DFT results

Crystal & Space group & Theory & Remark & Result \\
\hline
CaMnRuP$_2$ & F222, no. 22 & DFT-PBEsol & - & conventional cell volume 301.4 Å³; number of formula units Z 4; volume per atom 15.07 Å³ \\
Pd$_8$Ga$_2$P & P4/mmm, no. 123 & DFT-r2SCAN & - & volume of the unit cell 161.9 Å³; number of atoms in the cell 11 \\
ScGa$_3$ & Pmmn, no. 59 & DFT-r2SCAN & - & conventional cell volume 138.7 Å³; number of formula units Z 2; volume per atom 17.34 Å³ \\
indium(I) bromide & Cmcm, no. 63 & BLYP & it relaxed far from the starting structure & cell volume V 549.9 Å³; number of formula units Z 4; volume per atom 68.74 Å³ \\
Ca$_3$Bi$_2$Te$_6$ & R-3m, no. 166 & r2SCAN+rVV10 & - & volume of the conventional unit cell (hexagonal axes) 1105 Å³; number of atoms in the cell 33 \\
Na$_2$CdGe$_2$S$_6$ & Cc, no. 9 & r2SCAN+rVV10 & - & unit cell volume (Z = 4) 1045 Å³; volume per atom 23.74 Å³ \\
MgCu2Ga & P63/mmc & DFT-r2SCAN & - & conventional cell volume (8 atoms) 117.3 Å³ \\
Ti$_4$Ta$_2$Sn$_3$C$_4$ & P-6m2, no. 187 & DFT (LDA) & - & unit-cell volume (Z = 1) 179.8 Å³ \\